{"formula": "tetragonal In2WO6", "sg": "P4_2/mnm", "case": "p-type carriers", "xc": "r2SCAN + SOC", "thermoelectric power (TEP) at 300 K with doping of 1e+18 per cubic centimetre [μV/K]": 583, "thermoelectric power (TEP) at 300 K with doping of 1e+19 per cubic centimetre [μV/K]": 386, "thermoelectric power (TEP) at 300 K with doping of 1e+20 per cubic centimetre [μV/K]": 198, "thermoelectric power (TEP) at 300 K with doping of 1e+21 per cubic centimetre [μV/K]": 60}
{"formula": "YAgMgTe3", "sg": "P21/m", "case": "holes", "xc": "HSE06 + SOC", "thermoelectric power (TEP) at 300 K with doping of 1e+18 per cubic centimetre [μV/K]": 400, "thermoelectric power (TEP) at 300 K with doping of 1e+19 per cubic centimetre [μV/K]": 213, "thermoelectric power (TEP) at 300 K with doping of 1e+20 per cubic centimetre [μV/K]": 93, "thermoelectric power (TEP) at 300 K with doping of 1e+21 per cubic centimetre [μV/K]": 41}
{"formula": "hexagonal BiTeCl", "sg": "P6_3mc", "case": "p-type carriers", "xc": "r2SCAN + SOC", "remark": "The undoped crystal's own electrons and holes change the coefficient by 10 μV/K or more up to 10¹⁸ per cm³ at 600 K and up to 10¹⁹ at 900 K, and the second set's often at heavier doping and lower temperature too. Those values, of which some even have their sign reversed, hang on the gap, and on giving electrons and holes the same relaxation time. r2SCAN usually makes a gap too narrow. HSE06 gives these bands a gap of 0.78 eV", "thermoelectric power (TEP) at 300 K with doping of 1e+18 per cubic centimetre [μV/K]": 398, "thermoelectric power (TEP) at 300 K with doping of 1e+19 per cubic centimetre [μV/K]": 203, "thermoelectric power (TEP) at 300 K with doping of 1e+20 per cubic centimetre [μV/K]": 71, "thermoelectric power (TEP) at 300 K with doping of 1e+21 per cubic centimetre [μV/K]": 37}
{"formula": "rhombohedral ScSb3Te6", "sg": "R-3m", "case": "p-type carriers", "xc": "HSE06 + SOC", "thermoelectric power (TEP) at 300 K with doping of 1e+18 per cubic centimetre [μV/K]": 516, "thermoelectric power (TEP) at 300 K with doping of 1e+19 per cubic centimetre [μV/K]": 323, "thermoelectric power (TEP) at 300 K with doping of 1e+20 per cubic centimetre [μV/K]": 170, "thermoelectric power (TEP) at 300 K with doping of 1e+21 per cubic centimetre [μV/K]": 56}
{"formula": "tetragonal ScGe2TaO8", "sg": "I-4m2", "case": "n-type conduction", "xc": "r2SCAN + SOC", "thermoelectric power (TEP) at 300 K with doping of 1e+18 per cubic centimetre [μV/K]": -645, "thermoelectric power (TEP) at 300 K with doping of 1e+19 per cubic centimetre [μV/K]": -447, "thermoelectric power (TEP) at 300 K with doping of 1e+20 per cubic centimetre [μV/K]": -255, "thermoelectric power (TEP) at 300 K with doping of 1e+21 per cubic centimetre [μV/K]": -102}
{"formula": "hexagonal CaGa2P2", "sg": "P6_3/mmc", "case": "n-type conduction", "xc": "r2SCAN + SOC", "remark": "The undoped crystal's own electrons and holes change the coefficient by 10 μV/K or more up to 10¹⁸ per cm³ at 600 K and up to 10¹⁹ at 900 K, and the second set's often at heavier doping and lower temperature too. Those values hang on the gap, and on giving electrons and holes the same relaxation time. r2SCAN usually makes a gap too narrow. HSE06 gives these bands a gap of 0.76 eV", "thermoelectric power (TEP) at 300 K with doping of 1e+18 per cubic centimetre [μV/K]": -550, "thermoelectric power (TEP) at 300 K with doping of 1e+19 per cubic centimetre [μV/K]": -353, "thermoelectric power (TEP) at 300 K with doping of 1e+20 per cubic centimetre [μV/K]": -170, "thermoelectric power (TEP) at 300 K with doping of 1e+21 per cubic centimetre [μV/K]": -44}
{"formula": "monoclinic ThTe3", "sg": "P2_1/m", "case": "n-type conduction", "xc": "HSE06 + SOC", "thermoelectric power (TEP) at 300 K with doping of 1e+18 per cubic centimetre [μV/K]": -523, "thermoelectric power (TEP) at 300 K with doping of 1e+19 per cubic centimetre [μV/K]": -327, "thermoelectric power (TEP) at 300 K with doping of 1e+20 per cubic centimetre [μV/K]": -150, "thermoelectric power (TEP) at 300 K with doping of 1e+21 per cubic centimetre [μV/K]": -45}
{"formula": "Li2La2Si3", "sg": "Cmcm", "case": "electrons", "xc": "r2SCAN + SOC", "remark": "The undoped crystal's own electrons and holes change the coefficient by 10 μV/K or more up to 10²⁰ per cm³ at 300 K, up to 10²¹ at 600 K and up to 10²¹ at 900 K, and the second set's often at heavier doping and lower temperature too. Those values hang on the overlap, and on giving electrons and holes the same relaxation time. r2SCAN can close a real gap. HSE06 gives these bands no gap", "thermoelectric power (TEP) at 300 K with doping of 1e+18 per cubic centimetre [μV/K]": -11, "thermoelectric power (TEP) at 300 K with doping of 1e+19 per cubic centimetre [μV/K]": -12, "thermoelectric power (TEP) at 300 K with doping of 1e+20 per cubic centimetre [μV/K]": -20, "thermoelectric power (TEP) at 300 K with doping of 1e+21 per cubic centimetre [μV/K]": -29}
{"formula": "L-LiTa3O8", "case": "n-type conduction", "xc": "HSE06 + SOC", "thermoelectric power (TEP) at 300 K with doping of 1e+18 per cubic centimetre [μV/K]": -654, "thermoelectric power (TEP) at 300 K with doping of 1e+19 per cubic centimetre [μV/K]": -456, "thermoelectric power (TEP) at 300 K with doping of 1e+20 per cubic centimetre [μV/K]": -262, "thermoelectric power (TEP) at 300 K with doping of 1e+21 per cubic centimetre [μV/K]": -96}
{"formula": "hexagonal Ca3(BO3)As", "sg": "P6_3/mmc", "case": "n-type conduction", "xc": "r2SCAN + SOC", "thermoelectric power (TEP) at 300 K with doping of 1e+18 per cubic centimetre [μV/K]": -486, "thermoelectric power (TEP) at 300 K with doping of 1e+19 per cubic centimetre [μV/K]": -309, "thermoelectric power (TEP) at 300 K with doping of 1e+20 per cubic centimetre [μV/K]": -180, "thermoelectric power (TEP) at 300 K with doping of 1e+21 per cubic centimetre [μV/K]": -75}
{"formula": "tetragonal LaInOSe2", "sg": "P4/nmm", "case": "n-type conduction", "xc": "r2SCAN + SOC", "remark": "The undoped crystal's own electrons and holes change the coefficient by 10 μV/K or more up to 10¹⁸ per cm³ at 900 K, and the second set's often at heavier doping and lower temperature too. Those values hang on the gap, and on giving electrons and holes the same relaxation time. r2SCAN usually makes a gap too narrow. HSE06 gives these bands a gap of 1.59 eV", "thermoelectric power (TEP) at 300 K with doping of 1e+18 per cubic centimetre [μV/K]": -514, "thermoelectric power (TEP) at 300 K with doping of 1e+19 per cubic centimetre [μV/K]": -316, "thermoelectric power (TEP) at 300 K with doping of 1e+20 per cubic centimetre [μV/K]": -127, "thermoelectric power (TEP) at 300 K with doping of 1e+21 per cubic centimetre [μV/K]": -56}
{"formula": "tetragonal NaHF2", "sg": "I4/mcm", "case": "p-type carriers", "xc": "r2SCAN + SOC", "thermoelectric power (TEP) at 300 K with doping of 1e+18 per cubic centimetre [μV/K]": 834, "thermoelectric power (TEP) at 300 K with doping of 1e+19 per cubic centimetre [μV/K]": 636, "thermoelectric power (TEP) at 300 K with doping of 1e+20 per cubic centimetre [μV/K]": 439, "thermoelectric power (TEP) at 300 K with doping of 1e+21 per cubic centimetre [μV/K]": 247}
{"formula": "Sr2(O2)F2", "sg": "C2/m", "case": "electrons", "xc": "HSE06 + SOC", "thermoelectric power (TEP) at 300 K with doping of 1e+18 per cubic centimetre [μV/K]": -596, "thermoelectric power (TEP) at 300 K with doping of 1e+19 per cubic centimetre [μV/K]": -399, "thermoelectric power (TEP) at 300 K with doping of 1e+20 per cubic centimetre [μV/K]": -212, "thermoelectric power (TEP) at 300 K with doping of 1e+21 per cubic centimetre [μV/K]": -80}
{"formula": "tetragonal K2PtCl4", "sg": "P4/mmm", "case": "p-type carriers", "xc": "r2SCAN + SOC", "thermoelectric power (TEP) at 300 K with doping of 1e+18 per cubic centimetre [μV/K]": 738, "thermoelectric power (TEP) at 300 K with doping of 1e+19 per cubic centimetre [μV/K]": 539, "thermoelectric power (TEP) at 300 K with doping of 1e+20 per cubic centimetre [μV/K]": 340, "thermoelectric power (TEP) at 300 K with doping of 1e+21 per cubic centimetre [μV/K]": 139}
{"formula": "cubic In7GeIrO8", "sg": "F-43m", "case": "p-type carriers", "xc": "HSE06 + SOC", "thermoelectric power (TEP) at 300 K with doping of 1e+18 per cubic centimetre [μV/K]": 752, "thermoelectric power (TEP) at 300 K with doping of 1e+19 per cubic centimetre [μV/K]": 554, "thermoelectric power (TEP) at 300 K with doping of 1e+20 per cubic centimetre [μV/K]": 356, "thermoelectric power (TEP) at 300 K with doping of 1e+21 per cubic centimetre [μV/K]": 167}
{"formula": "Y2OS2", "sg": "P21/c", "case": "holes", "xc": "HSE06 + SOC", "thermoelectric power (TEP) at 300 K with doping of 1e+18 per cubic centimetre [μV/K]": 533, "thermoelectric power (TEP) at 300 K with doping of 1e+19 per cubic centimetre [μV/K]": 338, "thermoelectric power (TEP) at 300 K with doping of 1e+20 per cubic centimetre [μV/K]": 167, "thermoelectric power (TEP) at 300 K with doping of 1e+21 per cubic centimetre [μV/K]": 57}